- tetragonal intermetallic Nb3In (space group P4/mmm): HSE12s volume of the unit cell 74.72 Å³, number of formula units Z 1, volume per atom 18.68 Å³